{"formula": "C12H10Cl2N2", "sg": "P-1", "xc": "r2SCAN+rVV10", "bulk modulus [GPa]": 13}
{"formula": "CdLaSr", "sg": "I4/mmm", "xc": "r2SCAN", "bulk modulus [GPa]": 25}
{"formula": "CuNbO3", "sg": "R-3c", "xc": "r2SCAN", "bulk modulus [GPa]": 229}
{"formula": "CoCuMn3Zr", "sg": "R3m", "xc": "SevenNet-l3i5 (machine-learned potential)", "bulk modulus [GPa]": 147}
{"formula": "InS8Ti4", "sg": "R-3m", "xc": "r2SCAN", "bulk modulus [GPa]": 32}
{"formula": "Cu2GaRhSc4", "sg": "R-3m", "xc": "r2SCAN", "bulk modulus [GPa]": 104}
{"formula": "Nb2Ni2Sn", "sg": "Cmmm", "xc": "r2SCAN", "bulk modulus [GPa]": 172}
{"formula": "As2CuGe", "sg": "I-42d", "xc": "r2SCAN", "bulk modulus [GPa]": 76}
{"formula": "HfInTi6", "sg": "P-6m2", "xc": "PET-OMat-S (machine-learned potential)", "bulk modulus [GPa]": 95}
{"formula": "Cu[B(OH)4]Cl", "sg": "P4/n", "xc": "r2SCAN", "bulk modulus [GPa]": 46}
{"formula": "LaPd2Al10", "sg": "Fmmm", "xc": "r2SCAN", "bulk modulus [GPa]": 100}
{"formula": "CuPbScTe3", "sg": "Cmcm", "xc": "r2SCAN+rVV10", "bulk modulus [GPa]": 50}
{"formula": "InSn2Te", "sg": "P-3m1", "xc": "r2SCAN", "bulk modulus [GPa]": 23}
{"formula": "AgO9P3", "sg": "C2221", "xc": "r2SCAN", "bulk modulus [GPa]": 60}
{"formula": "SrLaGa3O7", "sg": "Cmm2", "xc": "r2SCAN", "bulk modulus [GPa]": 108}
{"formula": "Al2Cu8Si", "sg": "C2/m", "xc": "r2SCAN", "bulk modulus [GPa]": 153}
{"formula": "AsCa2I", "sg": "R-3m", "xc": "r2SCAN", "bulk modulus [GPa]": 34}
{"formula": "Mg2MnO6Sb", "sg": "P21/m", "xc": "r2SCAN+U", "bulk modulus [GPa]": 167}
{"formula": "CaPtSi3", "sg": "I4mm", "xc": "r2SCAN", "bulk modulus [GPa]": 112}
{"formula": "BaMgO6Se2", "sg": "R-3", "xc": "PBEsol", "bulk modulus [GPa]": 61}
{"formula": "K3NaO6Se2", "sg": "P-3m1", "xc": "r2SCAN", "bulk modulus [GPa]": 33}
{"formula": "Al2Re3Si4", "sg": "Fmmm", "xc": "r2SCAN", "bulk modulus [GPa]": 231}
{"formula": "chalcopyrite CuGaS2", "sg": "I-42d", "xc": "optB88-vdW", "bulk modulus [GPa]": 76, "observed": "bulk modulus = 94 GPa (chalcopyrite)"}
{"formula": "Fe3Hf4Mn", "sg": "P4/mmm", "xc": "r2SCAN", "bulk modulus [GPa]": 124}
{"formula": "CrFe4Pd", "sg": "F-43m", "xc": "PBEsol", "remark": "doubtful", "bulk modulus [GPa]": 186}
{"formula": "Ga6La4O15", "sg": "Cm", "xc": "r2SCAN", "bulk modulus [GPa]": 123}
{"formula": "Ge4PtRh2", "sg": "C2/m", "xc": "r2SCAN", "bulk modulus [GPa]": 143}
{"formula": "HfIn3Pd12", "sg": "P4/mmm", "xc": "r2SCAN", "bulk modulus [GPa]": 166}
{"formula": "Ta5W2", "sg": "R-3m", "xc": "r2SCAN", "bulk modulus [GPa]": 230}
{"formula": "MgZn4Zr3", "sg": "I4/mmm", "xc": "r2SCAN", "bulk modulus [GPa]": 101}
{"formula": "Al2CuY", "sg": "R-3m", "xc": "r2SCAN", "bulk modulus [GPa]": 95}
{"formula": "CrO3W", "sg": "R-3", "xc": "r2SCAN+U", "bulk modulus [GPa]": 211}